Crystal & Space group & Case & Functional & Result \\
\hline
HfTa2WO10 & P4 & at 10 GPa & r²SCAN & median photon energy of the optical transitions 7.914 eV \\
AlGaIn2N4 & Amm2, no. 38 & -0.5% uniaxial strain along [100] & r²SCAN & median photon energy of the optical transitions 6.686 eV; ΔE vs. the undeformed cell 0.215 meV per atom; uniaxial stress (tension positive) -1.137 GPa \\
diantimony trisulfide & P2_1/m, no. 11 & - & HSE06+BSE & median photon energy of the optical transitions 3.097 eV \\
Cd3MgSe2Te2 & Cmm2, no. 35 & - & mBJ & median photon energy of the optical transitions 5.570 eV \\